Within hybrid DFT (HSE06), monoclinic Mn1 Pu1 Rb1 Se3 in P2_1/m is found to have a calculated min. direct gap of 2.33 eV.